Simulation summary

r²SCAN predicts that the 189Os Mössbauer spectrum of Nb2NiOsSn2 (I-42d) has an osmium isomer shift δ_IS (rel. to Ir-189 source) of -0.92 mm/s.